Computed values

Within HSE, Hg2Cd5S6Se (Imm2) (uniaxial strain ε = -1% along [100]) is found to have a largest Se–ligand distance in the first coordination shell of 2.651 Å and an average transverse strain of 0.351 %.